| crystal | space group | method | remark | result |
|---|---|---|---|---|
| ScBP2 | P3m1 | PBE+D3(BJ) | - | unit cell volume 168.0 Å³; number of formula units Z 3 |
| FeNi6Rh2 | C2/m | r2SCAN meta-GGA | - | unit cell volume 208.3 Å³; number of formula units Z 2; volume per atom 11.57 Å³ |
| triclinic Zn2HgTe3 | P1 | r2SCAN+rVV10 | - | conventional cell volume (Z = 2) 326.7 Å³ |
| triclinic LiHg2SbF6 | P1 | r2SCAN meta-GGA | - | cell volume V 178.7 Å³; number of formula units Z 1 |
| tetragonal MnGaAl | P42/mmc | DFT (PBEsol) | - | unit-cell volume (6 atoms) 93.37 Å³; volume per atom 15.56 Å³ |
| HfSiSe | P4/nmm | PBE+D3(BJ) | - | volume of the unit cell 106.1 Å³; number of formula units Z 2 |
| orthorhombic Zr3GeO8 | Immm | DFT (PBE) | - | volume of the unit cell 294.3 Å³; number of formula units Z 2 |
| hexagonal TiO2 (titania) | P6222 | r2SCAN meta-GGA | - | conventional cell volume (9 atoms) 178.1 Å³; volume per atom 19.79 Å³ |
| rhombohedral SbAs (antimony arsenide) | R-3m | r2SCAN+D4 | - | conventional cell volume (hexagonal axes, Z = 6) 315.1 Å³ |
| VTcF6 | R-3 | PBE+U | - | volume of the conventional unit cell (hexagonal axes, 24 atoms) 360.2 Å³ |
| SnGeS2 | Cm | PET-OMAD-S (machine-learned potential) | - | cell volume 172.2 Å³; number of atoms in the cell 8 |
| trigonal MoSiO2 | P3m1 | r2SCAN+rVV10 | - | unit cell volume 45.82 Å³; number of formula units Z 1 |
| cubic HgRhNiIn | F-43m | MACE-MPA-0 (machine-learned potential) | - | unit cell volume (Z = 4) 263.9 Å³ |
| rhombohedral FeS (ferrous sulfide) | R3m | r2SCAN+rVV10 | - | conventional cell volume (hexagonal axes, Z = 9) 291.4 Å³; volume per atom 16.19 Å³ |
| monoclinic Mg6Te5Se | C2/m | DFT (PBEsol) | - | unit cell volume (24 atoms) 595.7 Å³; volume per atom 24.82 Å³ |
| LiAgIn2Se4 | I-4 | HSE12s | - | unit cell volume 436.0 Å³; number of atoms in the cell 16; volume per atom 27.25 Å³ |
| Sc2SbO2 | I4/mmm | MS-B86bl | - | cell volume V (10 atoms) 170.1 Å³ |
| trigonal Pt2Ga3 | P-3m1 | SCAN | - | cell volume V (Z = 1) 79.35 Å³; volume per atom 15.87 Å³ |
| Mg2ZnS3 | Imm2 | r2SCAN meta-GGA | - | volume of the conventional unit cell (12 atoms) 258.7 Å³; volume per atom 21.56 Å³ |
| orthorhombic Mo3CuAl2 | Amm2 | r2SCAN meta-GGA | doubtful: it relaxed to a cell whose proportions differ from the given one's by over 8% | volume of the conventional unit cell 175.8 Å³; number of atoms in the cell 12 |
| tetragonal BiAsO4 (bismuth(III) arsenate) | I41/a | DFT-LDA | - | volume of the conventional unit cell (Z = 4) 294.9 Å³ |
| Al2S2ClBr | Cm | r2SCAN+D3(BJ) | - | cell volume 300.1 Å³; number of atoms in the cell 12; volume per atom 25.01 Å³ |
| BaHg3Ti4O12 | Im-3 | r2SCANh | - | unit cell volume 463.2 Å³; number of formula units Z 2; volume per atom 11.58 Å³ |
| monoclinic TlMnO3 | C2/c | r2SCAN+U | - | unit cell volume 234.0 Å³; number of formula units Z 4 |
| tetragonal MnBe3 | P4/mmm | r2SCAN meta-GGA | - | volume of the unit cell 34.64 Å³; number of formula units Z 1 |
| ZrTi3PdAu | I4/mmm | HSE06 hybrid DFT | doubtful: it relaxed to a cell whose proportions differ from the given one's by over 8% | unit-cell volume (24 atoms) 419.8 Å³ |
| CaAg24Mg7F48 | P-1 | r2SCAN meta-GGA | - | unit cell volume (Z = 1) 1075 Å³; volume per atom 13.44 Å³ |
| orthorhombic VF4 (vanadium(IV) fluoride) | Pbam | r2SCAN+U+rVV10 | - | unit cell volume 121.3 Å³; number of formula units Z 2 |
| monoclinic WMoTeSSe2 | Pm | r2SCAN+D3(BJ) | - | cell volume 253.0 Å³; number of atoms in the cell 12; volume per atom 21.08 Å³ |
| Sr3AlO4F | I4/mcm | r2SCAN meta-GGA | - | unit cell volume (Z = 4) 509.0 Å³ |
| ScGa2YN4 | Pmm2 | MACE-MPA-0 (machine-learned potential) | - | volume of the unit cell (8 atoms) 112.4 Å³ |
| LiV3N4 | Cmmm | r2SCAN meta-GGA | - | cell volume (Z = 2) 135.4 Å³; volume per atom 8.460 Å³ |